Crystal  Space group  System  Method  Result  experiment
PdGeS  Pca2_1, No. 29  -  DFT-r2SCAN  ω_max 361 cm^-1; highest longitudinal-optic mode frequency at the Brillouin zone centre 354 cm^-1; phonon band centre 214 cm^-1; Debye temperature from the mean phonon frequency 410 K; largest phonon band gap 28 cm^-1; phonon zero-point energy E_ZP 39.7 meV atom⁻¹  -
Ru2P2SeS  P-1, No. 2  P-1 atomic arrangement with 36% mixed pairs  DFT-r2SCAN  ΔH_f -0.60 eV per atom  -
Hf4ZnN3  P6_3/mmc, No. 194  C_N (site 2 of 2), 1 out of 18  DFT-r2SCAN  unit-cell edge length a 3.210 Å; c-axis lattice parameter 24.34 Å; mean dopant-site bond length (CN = 6) 2.238 Å; per-atom volume change ΔV/V_0 0.364 %  -
Zr3Sn  Pmmn, No. 59  -  DFT-r2SCAN  ΔH_f -0.38 eV per atom  -
Te2SO7  Pmn2_1, No. 31  -  G₀W₀@r²SCAN  computed smallest vertical QP gap minus fundamental QP gap (G₀W₀ without e–h interaction) 0.08 eV  -
La3Ni4Al2  C2/m, No. 12  -  DFT-r2SCAN  real part of the dielectric function at 633 nm -3.1; imaginary part of the dielectric constant at a wavelength of 633 nm 20  -
La2CoPN  P2_1/m, No. 11  -  DFT-r2SCAN  ħω_p 1.77 eV; r.m.s. Fermi speed 2.59 ×10⁵ m/s; λ × ρ_0 43.5 ×10⁻¹⁶ Ω m²; minimum plasma frequency 1.04 eV; maximum plasma energy ħω_p 2.64 eV; ρ × λ (best axis) 20.7 ×10⁻¹⁶ Ω m²  -
BiPS4  P2_1/c, No. 14  -  r²SCAN+rVV10  hull distance 0.0 meV atom⁻¹; cohesive energy per atom 3.45 eV per atom; mass per unit volume 4.10 g cm⁻³; ΔE_f with SOC -0.325 eV per atom  BiPS4 (Ibca): density = 4.18 g/cm³ (single crystal, directly measured density)
CoFeP2O7  P1, No. 1  -  r²SCAN+U  hull distance 5 meV atom⁻¹; mass per unit volume 3.96 g cm⁻³  -
CuZnSe2  I-42d  -  DFT-r2SCAN  mass per unit volume 5.56 g cm⁻³; decomposition energy ΔE_d (compound minus competing phases) 56 meV atom⁻¹; cohesive energy per atom 3.08 eV per atom; total density of states (TDOS) at E_F 0.73 per eV per atom  -
BaCu2SnS4  C2  -  DFT-r2SCAN  shear modulus 18.5 GPa; Young's modulus E 48.1 GPa; Poisson ratio 0.30; mass per unit volume 4.39 g cm⁻³; modulus of hydrostatic compression 36.3 GPa; Ranganathan–Ostoja-Starzewski anisotropy index 0.81  BaCu2SnS4 (trigonal, P31): density = 4.532 g/cm³ (directly measured density)
Mn2TiGa  Fm-3m  -  DFT-r2SCAN  Mn 3d partial density of states at the Fermi level per eV per Mn atom 0.71; Ti 3d partial density of states at the Fermi level per eV per Ti atom 0.66; Ga 4s partial density of states at the Fermi level per eV per Ga atom 0.033; Ga 4p partial density of states at the Fermi level per eV per Ga atom 0.33  -